Calculated properties

YPd2F11 in I4/mcm by r2SCAN => energy of formation -2.2 eV per atom
Sc2C in Fd-3m by r2SCAN => wavelength (dip in reflectance) 440 nm, reflectance (dip in reflectance) 22 %
Zr3Ta2C5 in R-3m by r²SCAN with the coupling to phonons => Sommerfeld coefficient γ in r2SCAN 9.34 mJ/(mol K²)
CsLaSe2O8 in P-3m1, on the lattice of CsLaS2O8 by PBEsol => lowest optical phonon at the zone centre (negative if imaginary) -97.81 cm⁻¹, mean electronic relative permittivity 2.772, long-wavelength refractive index (mean over directions) 1.665, birefringence (extraordinary less ordinary index) 0.001
Ba2ZnO3 in C2/c, (010) face, outermost layer 2 Ba, subsurface 2 O by r2SCAN => surface energy 0.6 J/m²
Mg2BeHg3Te6 in P3m1 by r2SCAN => mean electron mass 0.05 electron masses
Zn(HSeO3)2 in P21/c by r2SCAN => volume 12 Å³ per atom
Zn2InGa6 in P4/mmm by r2SCAN => colour CIELAB (L*) 96, colour CIELAB (a*) 0.00, colour CIELAB (b*) 0.00, colour CIELAB (C*) 0.00
Zr2V4Al3N3 in C2/c by r2SCAN => elastic constant (C11) 327 GPa, elastic constant (C12) 51.7 GPa, elastic constant (C13) 89.3 GPa, elastic constant (C22) 320 GPa, elastic constant (C23) 98.7 GPa, elastic constant (C33) 322 GPa
ordered In0.75Ga0.25P in P-43m, P vacancy defect (Vac_{P}), in the growth that favours it most by r²SCAN with HSE06 band edges (remark: further charges may be stable) => formation energy with Fermi level at valence band top (charge -3) 7.06 eV
Ag2FeGeS4 in I-4 by r2SCAN => electrons per atom (filled shells, Ge 4p) 2.1, electrons per atom (filled shells, S 3p) 4.8, band centre from the valence band top (filled shells, S 3p) -3.81 eV
BaPdCuGa in R3m by r2SCAN => volume 23 Å³ per atom
Sr2AuIn8 in P4/mmm by r2SCAN => width of hyperbolic range 0.00 eV, mean interband ε2 from 800 to 2500 nm 62
Ba5ScS6 in C2/m by r²SCAN+rVV10 => reflectance (450 nm) 17 %, reflectance (550 nm) 13 %, reflectance (633 nm) 10 %, reflectance (650 nm) 10 %
CoMnO4 in Pmc21 by HSE06 => computed band gap 2.5 eV
AgVSe2 in Pbcm by r2SCAN => distance to the next valence band of its spin 0.00 eV